Calculations on Co7Zr4Ge6 (Im-3m, cubic) with r²SCAN yield a shear modulus G of 107 GPa and a Young modulus of 263 GPa.

With r²SCAN, we obtain for Ga2Cu2CaSr (P-3m1, trigonal) a shear modulus G of 18.6 GPa, a Young modulus of 49.7 GPa, a Poisson's coefficient ν of 0.34, a D_calc of 4.96 g/cm^3, a modulus of hydrostatic compression of 44.8 GPa and a universal anisotropy index A^U of 1.3.

Calculations on WTe2 (P-6m2) with r2SCAN+rVV10 yield a shear modulus G of 21.6 GPa, a Young modulus of 54.5 GPa, a Poisson's coefficient ν of 0.26, a D_calc of 9.28 g/cm^3, a modulus of hydrostatic compression of 30.3 GPa and a universal anisotropy index A^U of 7.2. In the lab, WTe2 (Pmn21) shows a Young's modulus of 149.1 GPa (monolayer). In the lab, WTe2 (orthorhombic, Pmn21) shows a density of 9.49 g/cm³.

Calculations on RbAlP2S7 (C2) with r2SCAN+rVV10 yield a shear modulus G of 14.7 GPa, a Young modulus of 36.8 GPa, a Poisson's coefficient ν of 0.25, a D_calc of 2.53 g/cm^3, a modulus of hydrostatic compression of 21.7 GPa and a universal anisotropy index A^U of 3.0.